formula  symmetry  theory  result
Ag4ZnGa4  I4/mmm, no. 139  r²SCAN  field gradient Vzz (Ga) -0.54 ×10²¹ V/m²; field gradient's asymmetry (Ga) 0.81; quadrupole coupling size (Ga) 2.22 MHz; highest NQR line (Ga) 1.23 MHz
C16H12Cl4N2  P2_1/c, no. 14  r2SCAN+rVV10  field gradient Vzz (N) -9.93 ×10²¹ V/m²; field gradient's asymmetry (N) 0.17; quadrupole coupling size (N) 4.91 MHz; highest NQR line (N) 3.88 MHz
Na2NiMnO4  P2/m, no. 10  r2SCAN+U  field gradient Vzz (Ni) 4.78 ×10²¹ V/m²; field gradient's asymmetry (Ni) 0.08; quadrupole coupling size (Ni) 18.7 MHz; highest NQR line (Ni) 9.37 MHz; field gradient Vzz (Mn) -6.08 ×10²¹ V/m²; field gradient's asymmetry (Mn) 0.38
Na2PdH4  I4/mmm  r²SCAN  field gradient Vzz (Na) -0.29 ×10²¹ V/m²; field gradient's asymmetry (Na) 0.00; quadrupole coupling size (Na) 0.737 MHz; highest NQR line (Na) 0.369 MHz; field gradient Vzz (H) 0.94 ×10²¹ V/m²; field gradient's asymmetry (H) 0.01
CaPaCl6  R-3  r2SCAN+rVV10  field gradient Vzz (Ca) -0.079 ×10²¹ V/m²; field gradient's asymmetry (Ca) 0.00; quadrupole coupling size (Ca) 0.078 MHz; highest NQR line (Ca) 0.017 MHz; field gradient Vzz (Cl) 4.97 ×10²¹ V/m²; field gradient's asymmetry (Cl) 0.35
Pr4B4O11F2  C2/c, no. 15  r²SCAN  field gradient Vzz (F) -2.21 ×10²¹ V/m²; field gradient's asymmetry (F) 0.51
Cs2CaMnF6  Fm-3m, no. 225  r2SCAN+U  field gradient Vzz (Cs) 0.00 ×10²¹ V/m²; field gradient Vzz (Ca) 0.00 ×10²¹ V/m²; field gradient Vzz (Mn) 0.00 ×10²¹ V/m²; field gradient Vzz (F) 4.31 ×10²¹ V/m²; field gradient's asymmetry (F) 0.00
CaRh3GeSi  P-6m2, no. 187  r²SCAN  field gradient Vzz (Ge) -7.99 ×10²¹ V/m²; field gradient's asymmetry (Ge) 0.00; quadrupole coupling size (Ge) 37.9 MHz; highest NQR line (Ge) 6.31 MHz; field gradient Vzz (Si) -3.83 ×10²¹ V/m²; field gradient's asymmetry (Si) 0.00
YAuO2  R-3m, no. 166  r²SCAN  field gradient Vzz (Y) 13.2 ×10²¹ V/m²; field gradient's asymmetry (Y) 0.00; field gradient Vzz (O) 8.55 ×10²¹ V/m²; field gradient's asymmetry (O) 0.00; quadrupole coupling size (O) 5.29 MHz; highest NQR line (O) 1.59 MHz
AgCrSnSe4  Imma, no. 74  r²SCAN  field gradient Vzz (Ag) -2.79 ×10²¹ V/m²; field gradient's asymmetry (Ag) 0.76; field gradient Vzz (Cr) -0.53 ×10²¹ V/m²; field gradient's asymmetry (Cr) 0.58; quadrupole coupling size (Cr) 1.91 MHz; highest NQR line (Cr) 1.01 MHz
hafnium(IV) sulfide  R-3m, no. 166  r2SCAN+rVV10  field gradient Vzz (Hf) -1.12 ×10²¹ V/m²; field gradient's asymmetry (Hf) 0.00; quadrupole coupling size (Hf) 91.7 MHz; highest NQR line (Hf) 19.6 MHz; field gradient Vzz (S) -0.51 ×10²¹ V/m²; field gradient's asymmetry (S) 0.00
C17H13N3O  P-1, no. 2  r2SCAN+rVV10  field gradient Vzz (O) 16.2 ×10²¹ V/m²; field gradient's asymmetry (O) 0.56; quadrupole coupling size (O) 10.0 MHz; highest NQR line (O) 2.84 MHz
Mn3O5F  C2/m, no. 12  r2SCAN+U  field gradient Vzz (F) 10.8 ×10²¹ V/m²; field gradient's asymmetry (F) 0.90
Nb4Ir5Sb5  I-4, no. 82  r²SCAN  field gradient Vzz (Nb) -0.97 ×10²¹ V/m²; field gradient's asymmetry (Nb) 0.53; quadrupole coupling size (Nb) 7.52 MHz; highest NQR line (Nb) 1.22 MHz
KTl3U2S6  C2/m, no. 12  r2SCAN+rVV10  field gradient Vzz (K) 2.70 ×10²¹ V/m²; field gradient's asymmetry (K) 0.56; quadrupole coupling size (K) 3.93 MHz; highest NQR line (K) 2.07 MHz
SrSn(IO3)6  R-3  r²SCAN  field gradient Vzz (I) -59.8 ×10²¹ V/m²; field gradient's asymmetry (I) 0.48; quadrupole coupling size (I) 994 MHz; highest NQR line (I) 286 MHz